1. chalcopyrite zinc silicon arsenide (I$\bar{4}$2d), donors: 5, acceptors: 5, bias: 0.6: HSE06 with spin-orbit coupling computed minimum direct gap minus fundamental gap 0.00 eV, electron density-of-states effective mass on the n side 0.68 mₑ